Simulation summary

| Compound | Symmetry | Theory | Result |
|---|---|---|---|
| Co$_{6}$Zn$_{2}$CdSi$_{3}$ | Cmmm | r2SCAN+rVV10 | unit cell volume (24 atoms) 270.5 Å³ |
| Y2TeSeF2 | C2/m | DFT (LDA) | unit cell volume (24 atoms) 512.4 Å³; volume per atom 21.35 Å³ |
| Sc$_{3}$MoRu$_{4}$ | P4/mmm | SevenNet-0 (machine-learned potential) | unit cell volume (Z = 1) 128.9 Å³; volume per atom 16.11 Å³ |
| Ba$_{2}$MgS$_{2}$Br$_{2}$ | Fmmm | DFT-HSE06 | unit cell volume 820.8 Å³; number of atoms in the cell 28 |
| ScAlAs$_{2}$ | R-3m | PET-OMAD-S (machine-learned potential) | cell volume V (hexagonal axes, Z = 3) 228.4 Å³ |
| ordered TiNCl0.75Br0.25 | Fmm2 | PET-OMat-S+D3(BJ) (machine-learned potential) | unit cell volume 810.3 Å³; number of atoms in the cell 48 |
| La$_{2}$Pt$_{6}$Al | R-3m | DFT-r2SCAN | unit cell volume (hexagonal axes, Z = 6) 1030 Å³ |
| SnBiBr | P3m1 | PBE+D3(BJ) | unit cell volume 99.91 Å³; number of atoms in the cell 3 |